DFT results

tetragonal AgBiF4 in P4/mmm, (100) face, terminated by a half-occupied layer of BiF2 over AgF2, from the bulk band edges by r2SCAN → CBM depth below vacuum 2.99 eV
RbSrBr3 in R-3 by HSE06 → calculated lowest direct bandgap 5.76 eV, calculated Eg^SOC 5.61 eV, calculated smallest same-k valence-to-conduction gap with SOC 5.61 eV
LaAgAl2 in R-3m by r2SCAN → elastic constant C11 123 GPa, elastic constant C12 53.8 GPa, elastic constant C13 51.6 GPa, elastic constant C33 140 GPa, elastic constant C44 38.4 GPa, elastic constant C14 -11.3 GPa
monoclinic KNiFe(PO4)2 in P21/c by r2SCAN+U → modulus of the nickel nuclear quadrupole coupling e²Qq/h 14.4 MHz, highest zero-field quadrupole resonance frequency of the Ni nuclei 7.90 MHz, Vzz(Fe) 3.84 ×10²¹ V/m², Fe quadrupolar asymmetry parameter ηQ 0.42
hexagonal PtZn2Ga in P63/mmc by r2SCAN → ratio of absorption cross-section to particle volume for a small sphere suspended in water at wavelengths of 400 to 700 nm 13 μm²/μm³, ratio of absorption cross-section to particle volume for a small sphere suspended in water at wavelengths of 700 to 1350 nm 7.2 μm²/μm³
orthorhombic Ca2TaN3 in Cmc21, (100) face, terminated by Ca over N, from the bulk band edges by HSE06 → VBM depth below vacuum 3.58 eV
orthorhombic TaVRh in Amm2 by r2SCAN → real part of the relative permittivity at 633 nm 1.9, imaginary part of the dielectric function at 633 nm 33
monoclinic Rb3LiTl4Cl8 in C2/m by r2SCAN+rVV10 → band center ε_3p − E_VBM of occupied Cl states -1.61 eV